Computed values

Within r2SCAN, orthorhombic SrZnAl in Pnma is found to have an ε_2 at 0.5 eV excluding the intraband (Drude) term of 34, an ε_2 at 0.75 eV excluding the intraband (Drude) term of 29, an ε_2 at 1 eV excluding the intraband (Drude) term of 26, an ε_2 at 1.25 eV excluding the intraband (Drude) term of 21, an ε_2 at 1.5 eV excluding the intraband (Drude) term of 22 and an ε_2 at 2 eV excluding the intraband (Drude) term of 28. Within r2SCAN+rVV10, tetragonal Ca₄Pd₃Sb₈ in P4̄m2 is found to have an ε_2 at 0.5 eV excluding the intraband (Drude) term of 90, an ε_2 at 0.75 eV excluding the intraband (Drude) term of 58, an ε_2 at 1 eV excluding the intraband (Drude) term of 33, an ε_2 at 1.25 eV excluding the intraband (Drude) term of 20, an ε_2 at 1.5 eV excluding the intraband (Drude) term of 15 and an ε_2 at 2 eV excluding the intraband (Drude) term of 8.0. Within r2SCAN, tetragonal La₂Ni₃RuSi₄ in P4̄m2 is found to have an ε_2 at 3 eV excluding the intraband (Drude) term of 11 and an ε_2 at 5 eV excluding the intraband (Drude) term of 9.6. EuCu4As2 in R-3m was studied in r2SCAN, where its ε_2 at 3 eV excluding the intraband (Drude) term equals 12 and its ε_2 at 5 eV excluding the intraband (Drude) term equals 8.0. Within r2SCAN, orthorhombic Sc₂CuSe in Cmcm is found to have an ε_2 at 3 eV excluding the intraband (Drude) term of 6.6 and an ε_2 at 5 eV excluding the intraband (Drude) term of 6.7. Within r2SCAN, tetragonal CoPd₄Cu in P4/mmm is found to have an ε_2 at 0.5 eV excluding the intraband (Drude) term of 63, an ε_2 at 0.75 eV excluding the intraband (Drude) term of 50, an ε_2 at 1 eV excluding the intraband (Drude) term of 40, an ε_2 at 1.25 eV excluding the intraband (Drude) term of 42, an ε_2 at 1.5 eV excluding the intraband (Drude) term of 32 and an ε_2 at 2 eV excluding the intraband (Drude) term of 18. Within r2SCAN, orthorhombic Sr₃LaB₂₄ in Cmmm is found to have an ε_2 at 0.5 eV excluding the intraband (Drude) term of 10, an ε_2 at 0.75 eV excluding the intraband (Drude) term of 1.9, an ε_2 at 1 eV excluding the intraband (Drude) term of 0.58, an ε_2 at 1.25 eV excluding the intraband (Drude) term of 0.25, an ε_2 at 1.5 eV excluding the intraband (Drude) term of 0.18 and an ε_2 at 2 eV excluding the intraband (Drude) term of 0.61. Within r2SCAN+rVV10, Sn6Te3Se2S in C2/m is found to have an ε_2 at 3 eV excluding the intraband (Drude) term of 18 and an ε_2 at 5 eV excluding the intraband (Drude) term of 3.5. tetragonal YScRh₂ in P4/mmm was studied in r2SCAN, where its ε_2 at 3 eV excluding the intraband (Drude) term equals 7.4 and its ε_2 at 5 eV excluding the intraband (Drude) term equals 11. Within r2SCAN, tetragonal La₃BiO₂ in I4/mmm is found to have an ε_2 at 0.5 eV excluding the intraband (Drude) term of 21, an ε_2 at 0.75 eV excluding the intraband (Drude) term of 22, an ε_2 at 1 eV excluding the intraband (Drude) term of 13, an ε_2 at 1.25 eV excluding the intraband (Drude) term of 7.4, an ε_2 at 1.5 eV excluding the intraband (Drude) term of 4.5 and an ε_2 at 2 eV excluding the intraband (Drude) term of 2.8. orthorhombic K₈Au₂OSe in Cmmm was studied in r2SCAN, where its ε_2 at 0.5 eV excluding the intraband (Drude) term equals 19, its ε_2 at 0.75 eV excluding the intraband (Drude) term equals 13, its ε_2 at 1 eV excluding the intraband (Drude) term equals 3.7, its ε_2 at 1.25 eV excluding the intraband (Drude) term equals 1.2, its ε_2 at 1.5 eV excluding the intraband (Drude) term equals 0.51 and its ε_2 at 2 eV excluding the intraband (Drude) term equals 1.0. Within r2SCAN, AgZn6Ga2 in Immm is found to have an ε_2 at 3 eV excluding the intraband (Drude) term of 15 and an ε_2 at 5 eV excluding the intraband (Drude) term of 2.9. Within r2SCAN+rVV10, CdI2-type TiTe₂ is found to have an ε_2 at 3 eV excluding the intraband (Drude) term of 13 and an ε_2 at 5 eV excluding the intraband (Drude) term of 6.0. BaCuP2 in P2/m was studied in r2SCAN, where its ε_2 at 3 eV excluding the intraband (Drude) term equals 6.6 and its ε_2 at 5 eV excluding the intraband (Drude) term equals 7.2. Within r2SCAN, monoclinic Ca₃Ni₄In₂ in C2/m is found to have an ε_2 at 3 eV excluding the intraband (Drude) term of 8.3 and an ε_2 at 5 eV excluding the intraband (Drude) term of 3.9. Within r2SCAN, tetragonal TaW in P4/nmm is found to have an ε_2 at 3 eV excluding the intraband (Drude) term of 18 and an ε_2 at 5 eV excluding the intraband (Drude) term of 18. Within r2SCAN, monoclinic Y₂Cu₇Zn₃ in P2/m is found to have an ε_2 at 3 eV excluding the intraband (Drude) term of 7.1 and an ε_2 at 5 eV excluding the intraband (Drude) term of 7.3. tetragonal NbNiPt₅ in P4/mmm was studied in r2SCAN, where its ε_2 at 3 eV excluding the intraband (Drude) term equals 30 and its ε_2 at 5 eV excluding the intraband (Drude) term equals 7.1. tetragonal LaNi₂GaSn in P4/nmm was studied in r2SCAN, where its ε_2 at 3 eV excluding the intraband (Drude) term equals 9.9 and its ε_2 at 5 eV excluding the intraband (Drude) term equals 8.3. Within r2SCAN, tetragonal SrCu₁₁ in I4₁/amd is found to have an ε_2 at 3 eV excluding the intraband (Drude) term of 8.5 and an ε_2 at 5 eV excluding the intraband (Drude) term of 3.8. ScPdPt in Cmcm was studied in r2SCAN, where its ε_2 at 0.5 eV excluding the intraband (Drude) term equals 48, its ε_2 at 0.75 eV excluding the intraband (Drude) term equals 46, its ε_2 at 1 eV excluding the intraband (Drude) term equals 31, its ε_2 at 1.25 eV excluding the intraband (Drude) term equals 24, its ε_2 at 1.5 eV excluding the intraband (Drude) term equals 19 and its ε_2 at 2 eV excluding the intraband (Drude) term equals 16. hexagonal BaPd₃Au₂ in P6/mmm was studied in r2SCAN, where its ε_2 at 0.5 eV excluding the intraband (Drude) term equals 11, its ε_2 at 0.75 eV excluding the intraband (Drude) term equals 16, its ε_2 at 1 eV excluding the intraband (Drude) term equals 20, its ε_2 at 1.25 eV excluding the intraband (Drude) term equals 23, its ε_2 at 1.5 eV excluding the intraband (Drude) term equals 21 and its ε_2 at 2 eV excluding the intraband (Drude) term equals 20. LaYPd4 in Cmcm was studied in r2SCAN, where its ε_2 at 3 eV excluding the intraband (Drude) term equals 14 and its ε_2 at 5 eV excluding the intraband (Drude) term equals 8.8. Within r2SCAN, tetragonal Co₆AlGe in P4/mmm is found to have an ε_2 at 0.5 eV excluding the intraband (Drude) term of 31, an ε_2 at 0.75 eV excluding the intraband (Drude) term of 35, an ε_2 at 1 eV excluding the intraband (Drude) term of 42, an ε_2 at 1.25 eV excluding the intraband (Drude) term of 26, an ε_2 at 1.5 eV excluding the intraband (Drude) term of 24 and an ε_2 at 2 eV excluding the intraband (Drude) term of 15. Within r2SCAN, Sr3Cu8Zn3 in Immm is found to have an ε_2 at 0.5 eV excluding the intraband (Drude) term of 99, an ε_2 at 0.75 eV excluding the intraband (Drude) term of 50, an ε_2 at 1 eV excluding the intraband (Drude) term of 34, an ε_2 at 1.25 eV excluding the intraband (Drude) term of 24, an ε_2 at 1.5 eV excluding the intraband (Drude) term of 16 and an ε_2 at 2 eV excluding the intraband (Drude) term of 9.3. Rh6GaAl5 in Cmmm was studied in r2SCAN, where its ε_2 at 3 eV excluding the intraband (Drude) term equals 12 and its ε_2 at 5 eV excluding the intraband (Drude) term equals 4.9. orthorhombic La₆CuAu₅ in Immm was studied in r2SCAN, where its ε_2 at 3 eV excluding the intraband (Drude) term equals 5.3 and its ε_2 at 5 eV excluding the intraband (Drude) term equals 11. rhombohedral Hf₂GaC in R3m was studied in r2SCAN, where its ε_2 at 3 eV excluding the intraband (Drude) term equals 12 and its ε_2 at 5 eV excluding the intraband (Drude) term equals 8.7. Within r2SCAN, monoclinic Sr₂Zn₃Al in Cm is found to have an ε_2 at 0.5 eV excluding the intraband (Drude) term of 60, an ε_2 at 0.75 eV excluding the intraband (Drude) term of 51, an ε_2 at 1 eV excluding the intraband (Drude) term of 38, an ε_2 at 1.25 eV excluding the intraband (Drude) term of 24, an ε_2 at 1.5 eV excluding the intraband (Drude) term of 23 and an ε_2 at 2 eV excluding the intraband (Drude) term of 20. Within r2SCAN+rVV10, rhombohedral Y₃MgIn₄Te₈ in R3̄m is found to have an ε_2 at 3 eV excluding the intraband (Drude) term of 15 and an ε_2 at 5 eV excluding the intraband (Drude) term of 10. Within r2SCAN, tetragonal MgZn₄Al₂ in I4/mmm is found to have an ε_2 at 3 eV excluding the intraband (Drude) term of 10 and an ε_2 at 5 eV excluding the intraband (Drude) term of 1.8. orthorhombic MgHfTi in Cmcm was studied in r2SCAN, where its ε_2 at 0.5 eV excluding the intraband (Drude) term equals 37, its ε_2 at 0.75 eV excluding the intraband (Drude) term equals 38, its ε_2 at 1 eV excluding the intraband (Drude) term equals 37, its ε_2 at 1.25 eV excluding the intraband (Drude) term equals 37, its ε_2 at 1.5 eV excluding the intraband (Drude) term equals 41 and its ε_2 at 2 eV excluding the intraband (Drude) term equals 30.